According to r²SCAN, a (0001)-oriented hexagonal AlHfPt surface [No. 190] (top layer Hf$_3$Pt, then Pt and, on the other side, top layer Pt, then 3 Al) has an average surface energy of 2.14 J/m^2 and a directionally averaged mean tensile surface stress f of 2.0 N/m.
According to r²SCAN, a (010)-oriented monoclinic Pd$_9$Te$_4$ surface [No. 14] (top layer 2 Pd, then Pd and, on the other side, top layer Pd, then Pd, Pd and Pd) has an average surface energy of 0.74 J/m^2 and a directionally averaged mean tensile surface stress f of 0.8 N/m.